DFT results

| Crystal | Space group | Method | Result |
|---|---|---|---|
| AlB2-type UB<sub>2</sub> | - | r²SCAN+D4+SOC | conventional cell volume (3 atoms) 32.75 Å³ |
| Zr2N | I41/amd | DFT (r2SCAN) | conventional cell volume (Z = 4) 197.0 Å³ |
| MgNb<sub>2</sub>O<sub>6</sub> (magnesium niobium oxide) | C2/m | DFT (r2SCAN) | unit-cell volume 223.1 Å³; number of atoms in the cell 18 |
| Mg<sub>5</sub>NiZn<sub>4</sub> intermetallic | P4/mmm | DFT-PBEsol | unit cell volume (Z = 1) 163.3 Å³ |
| Y<sub>2</sub>ScAlO<sub>6</sub> (yttrium scandium aluminum oxide) | C2/m | hybrid DFT (HSE06) | cell volume (Z = 2) 224.7 Å³; volume per atom 11.23 Å³ |
| Zr<sub>2</sub>AuAg intermetallic | P4mm | DFT-PBEsol | unit-cell volume 77.34 Å³; number of formula units Z 1 |
| WMoC (tungsten molybdenum carbide) | Pna2<sub>1</sub> | DFT (r2SCAN) | cell volume V (Z = 4) 149.0 Å³ |
| MgZn2O3 | P3m1 | rigid-ion Morse (force field) | cell volume V 141.3 Å³; number of atoms in the cell 12; volume per atom 11.77 Å³ |
| Y<sub>2</sub>ZnAl intermetallic | Fm-3m | PET-OMAD-S (machine-learned potential) | unit-cell volume 358.2 Å³; number of atoms in the cell 16 |
| CdO | P63/mmc | hybrid DFT (HSE06) | cell volume V 61.32 Å³; number of formula units Z 2 |
| NaMn6(P3O10)(P2O7)2 | P21/m | r²SCAN+U | cell volume (76 atoms) 900.6 Å³ |
| KGaC2O6 | R-3 | DFT (r2SCAN) | unit cell volume (hexagonal axes, 30 atoms) 356.2 Å³ |
| cubic ZnSe | - | rVV10 | volume of the conventional unit cell 191.4 Å³; number of formula units Z 4 |
| CsCu<sub>3</sub>SeS<sub>2</sub> | P4<sub>2</sub>/mmc | DFT (r2SCAN) | unit cell volume (14 atoms) 290.4 Å³ |
| Ti<sub>2</sub>Ni<sub>4</sub>Al<sub>3</sub> intermetallic | P-3m1 | DFT (r2SCAN) | unit cell volume 115.9 Å³; number of atoms in the cell 9 |
| Fe<sub>5</sub>Co<sub>3</sub>PtNi intermetallic | P4mm | PET-OMat-S (machine-learned potential) | conventional cell volume 119.8 Å³; number of atoms in the cell 10 |
| wurtzite InSb | - | PET-OMAD-S (machine-learned potential) | cell volume V (Z = 2) 138.4 Å³ |
| Zr<sub>2</sub>Se (zirconium selenide) | P6<sub>3</sub>/mmc | DFT (r2SCAN) | unit cell volume 131.6 Å³; number of formula units Z 2 |
| Ta<sub>2</sub>Si<sub>3</sub>C<sub>4</sub>Ge | I-4m2 | DFT (r2SCAN) | volume of the unit cell (20 atoms) 272.9 Å³ |
| Ni5CuSb2 | Amm2 | revPBE | unit-cell volume (Z = 2) 221.1 Å³ |
| MoN (molybdenum nitride) | P6<sub>3</sub>/mmc | DFT (r2SCAN) | volume of the conventional unit cell (8 atoms) 79.89 Å³ |
| CuS<sub>2</sub> (copper sulfide) | Pa-3 | SevenNet-l3i5 (machine-learned potential) | conventional cell volume (12 atoms) 195.6 Å³ |
| Pd5Te6 | P-31m | DFT (r2SCAN) | volume of the unit cell 504.7 Å³; number of formula units Z 2 |
| WMo7 | P2/m | DFT-PBEsol | volume of the conventional unit cell 122.9 Å³; number of formula units Z 1; volume per atom 15.36 Å³ |